{"compound": "Tm6Co2Ga", "space_group": "#71", "method": "r²SCAN", "compression modulus [GPa]": 63}
{"compound": "V2Cu", "space_group": "Fmmm", "system": "+0.8% biaxial strain in the (001) plane", "method": "PBEsol+DMFT", "largest persistent d-electron local moment in the paramagnet [μ_B]": 0.238, "max. d-shell μ_inst [μ_B]": 1.908, "m*/m_band": 1.250}
{"compound": "Ca3Rh4Al12", "space_group": "P63/mmc", "method": "r²SCAN", "wavelength of the reflectance dip [nm]": 620, "reflectivity at the dip wavelength [%]": 43}
{"compound": "ordered inverse spinel magnesium gallium oxide", "space_group": "#91", "method": "r²SCAN", "one-dimensional r.m.s. amplitude of vibration of magnesium atoms at 298 K [Å]": 0.066, "one-dimensional r.m.s. amplitude of vibration of gallium atoms at 298 K [Å]": 0.058, "one-dimensional r.m.s. amplitude of vibration of oxygen atoms at 298 K [Å]": 0.065}